r2SCAN gives α-V3S a vibrational free energy at 50 K of 48 meV/atom, a vibrational free energy at 100 K of 47 meV/atom, a vibrational free energy at 200 K of 37 meV/atom, a vibrational free energy at 298 K of 17 meV/atom, a vibrational free energy at 600 K of -82 meV/atom and a vibrational free energy at 1000 K of -272 meV/atom.
r2SCAN+rVV10 predicts that CaCd2Sb2 in P-3m1 has a vibrational free energy at 50 K of 18 meV/atom, a vibrational free energy at 100 K of 11 meV/atom, a vibrational free energy at 200 K of -19 meV/atom, a vibrational free energy at 298 K of -60 meV/atom, a vibrational free energy at 600 K of -230 meV/atom and a vibrational free energy at 1000 K of -516 meV/atom.
r2SCAN+U predicts that La2CoPtO6 in P21/c has a vibrational free energy at 50 K of 57 meV/atom, a vibrational free energy at 100 K of 54 meV/atom, a vibrational free energy at 200 K of 43 meV/atom, a vibrational free energy at 298 K of 24 meV/atom, a vibrational free energy at 600 K of -74 meV/atom and a vibrational free energy at 1000 K of -260 meV/atom.
r2SCAN+rVV10 gives CuS2O5 in C2/c a vibrational free energy at 50 K of 79 meV/atom, a vibrational free energy at 100 K of 77 meV/atom, a vibrational free energy at 200 K of 66 meV/atom, a vibrational free energy at 298 K of 48 meV/atom, a vibrational free energy at 600 K of -40 meV/atom and a vibrational free energy at 1000 K of -210 meV/atom.
r2SCAN gives Fe3Co in Cmmm a vibrational free energy at 50 K of 43 meV/atom, a vibrational free energy at 100 K of 42 meV/atom, a vibrational free energy at 200 K of 31 meV/atom, a vibrational free energy at 298 K of 10 meV/atom, a vibrational free energy at 600 K of -94 meV/atom and a vibrational free energy at 1000 K of -291 meV/atom.
r2SCAN+U predicts that MgNi4O8 in R-3m has a vibrational free energy at 50 K of 83 meV/atom, a vibrational free energy at 100 K of 82 meV/atom, a vibrational free energy at 200 K of 77 meV/atom, a vibrational free energy at 298 K of 67 meV/atom, a vibrational free energy at 600 K of 3 meV/atom and a vibrational free energy at 1000 K of -137 meV/atom.
r2SCAN+rVV10 gives rhombohedral bismuth selenide in R-3m a vibrational free energy at 50 K of 18 meV/atom, a vibrational free energy at 100 K of 10 meV/atom, a vibrational free energy at 200 K of -20 meV/atom, a vibrational free energy at 298 K of -61 meV/atom, a vibrational free energy at 600 K of -233 meV/atom and a vibrational free energy at 1000 K of -521 meV/atom.
r2SCAN predicts that Ca3C3Se in P-6m2 has a vibrational free energy at 50 K of 66 meV/atom, a vibrational free energy at 100 K of 63 meV/atom, a vibrational free energy at 200 K of 50 meV/atom, a vibrational free energy at 298 K of 27 meV/atom, a vibrational free energy at 600 K of -78 meV/atom and a vibrational free energy at 1000 K of -272 meV/atom.
r2SCAN gives cesium iodate in Pmn21 a vibrational free energy at 50 K of 50 meV/atom, a vibrational free energy at 100 K of 45 meV/atom, a vibrational free energy at 200 K of 24 meV/atom, a vibrational free energy at 298 K of -6 meV/atom, a vibrational free energy at 600 K of -135 meV/atom and a vibrational free energy at 1000 K of -362 meV/atom.
r2SCAN gives CaSn2O5 in Cmcm a vibrational free energy at 50 K of 66 meV/atom, a vibrational free energy at 100 K of 64 meV/atom, a vibrational free energy at 200 K of 55 meV/atom, a vibrational free energy at 298 K of 39 meV/atom, a vibrational free energy at 600 K of -47 meV/atom and a vibrational free energy at 1000 K of -217 meV/atom.
r2SCAN predicts that phospham in P2/c has a vibrational free energy at 50 K of 166 meV/atom, a vibrational free energy at 100 K of 166 meV/atom, a vibrational free energy at 200 K of 162 meV/atom, a vibrational free energy at 298 K of 155 meV/atom, a vibrational free energy at 600 K of 108 meV/atom and a vibrational free energy at 1000 K of 3 meV/atom.
r2SCAN predicts that AgCuMgF6 in P-31c has a vibrational free energy at 50 K of 49 meV/atom, a vibrational free energy at 100 K of 47 meV/atom, a vibrational free energy at 200 K of 34 meV/atom, a vibrational free energy at 298 K of 13 meV/atom, a vibrational free energy at 600 K of -93 meV/atom and a vibrational free energy at 1000 K of -290 meV/atom.
r2SCAN predicts that Zn2PdO4 in Imma has a vibrational free energy at 50 K of 66 meV/atom, a vibrational free energy at 100 K of 64 meV/atom, a vibrational free energy at 200 K of 56 meV/atom, a vibrational free energy at 298 K of 40 meV/atom, a vibrational free energy at 600 K of -45 meV/atom and a vibrational free energy at 1000 K of -214 meV/atom.
r2SCAN+U gives CaBi2MnO6 in R3 a vibrational free energy at 50 K of 56 meV/atom, a vibrational free energy at 100 K of 54 meV/atom, a vibrational free energy at 200 K of 42 meV/atom, a vibrational free energy at 298 K of 21 meV/atom, a vibrational free energy at 600 K of -79 meV/atom and a vibrational free energy at 1000 K of -268 meV/atom.
r2SCAN gives Mg2Ti3O8 in C2/m a vibrational free energy at 50 K of 72 meV/atom, a vibrational free energy at 100 K of 71 meV/atom, a vibrational free energy at 200 K of 64 meV/atom, a vibrational free energy at 298 K of 51 meV/atom, a vibrational free energy at 600 K of -26 meV/atom and a vibrational free energy at 1000 K of -183 meV/atom.
r2SCAN+U predicts that Fe2PdO5 in C2/c has a vibrational free energy at 50 K of 71 meV/atom, a vibrational free energy at 100 K of 70 meV/atom, a vibrational free energy at 200 K of 63 meV/atom, a vibrational free energy at 298 K of 49 meV/atom, a vibrational free energy at 600 K of -29 meV/atom and a vibrational free energy at 1000 K of -188 meV/atom.
r2SCAN+rVV10 gives Ba3LaYS6 in R-3c a vibrational free energy at 50 K of 29 meV/atom, a vibrational free energy at 100 K of 24 meV/atom, a vibrational free energy at 200 K of 3 meV/atom, a vibrational free energy at 298 K of -28 meV/atom, a vibrational free energy at 600 K of -169 meV/atom and a vibrational free energy at 1000 K of -415 meV/atom.
r2SCAN gives BaZn5 in Cmcm a vibrational free energy at 50 K of 22 meV/atom, a vibrational free energy at 100 K of 16 meV/atom, a vibrational free energy at 200 K of -9 meV/atom, a vibrational free energy at 298 K of -46 meV/atom, a vibrational free energy at 600 K of -203 meV/atom and a vibrational free energy at 1000 K of -470 meV/atom.
r2SCAN gives Li2U3O7(PO4)2 in I41/amd a vibrational free energy at 50 K of 77 meV/atom, a vibrational free energy at 100 K of 75 meV/atom, a vibrational free energy at 200 K of 64 meV/atom, a vibrational free energy at 298 K of 46 meV/atom, a vibrational free energy at 600 K of -43 meV/atom and a vibrational free energy at 1000 K of -215 meV/atom.
r2SCAN predicts that NbMnGe in P-62m has a vibrational free energy at 50 K of 36 meV/atom, a vibrational free energy at 100 K of 33 meV/atom, a vibrational free energy at 200 K of 18 meV/atom, a vibrational free energy at 298 K of -7 meV/atom, a vibrational free energy at 600 K of -127 meV/atom and a vibrational free energy at 1000 K of -346 meV/atom.
r2SCAN predicts that zirconium tin carbide MAX phase in P63/mmc has a vibrational free energy at 50 K of 47 meV/atom, a vibrational free energy at 100 K of 44 meV/atom, a vibrational free energy at 200 K of 30 meV/atom, a vibrational free energy at 298 K of 6 meV/atom, a vibrational free energy at 600 K of -106 meV/atom and a vibrational free energy at 1000 K of -312 meV/atom.
r2SCAN+U gives Ba4Mn3ZrO12 in R-3m a vibrational free energy at 50 K of 61 meV/atom, a vibrational free energy at 100 K of 59 meV/atom, a vibrational free energy at 200 K of 49 meV/atom, a vibrational free energy at 298 K of 30 meV/atom, a vibrational free energy at 600 K of -63 meV/atom and a vibrational free energy at 1000 K of -242 meV/atom.
r2SCAN predicts that BaZn3(BO3)2F2 in P-3 has a vibrational free energy at 50 K of 79 meV/atom, a vibrational free energy at 100 K of 77 meV/atom, a vibrational free energy at 200 K of 67 meV/atom, a vibrational free energy at 298 K of 49 meV/atom, a vibrational free energy at 600 K of -40 meV/atom and a vibrational free energy at 1000 K of -210 meV/atom.
r2SCAN+U+rVV10 gives chromium pentafluoride in Pbcm a vibrational free energy at 50 K of 64 meV/atom, a vibrational free energy at 100 K of 61 meV/atom, a vibrational free energy at 200 K of 48 meV/atom, a vibrational free energy at 298 K of 28 meV/atom, a vibrational free energy at 600 K of -72 meV/atom and a vibrational free energy at 1000 K of -258 meV/atom.